Task: estimate the HSE06 hybrid DFT result for the (001) surface of BaPtGa (P213) (13.6 Å film).
Answer: average DOS within approximately ±0.2 eV of the Fermi level 0.473 states/eV per atom

Task: estimate the r2SCAN-L result for a film, in (001) orientation, of LaPdGe₂ (roughly 9 angstroms thick).
Answer: average DOS within approximately ±0.2 eV of the Fermi level 0.476 states/eV per atom